triclinic Mg5ZnS2Se2Te2 in P1 | AM05 | calculated E_gap 1.7 eV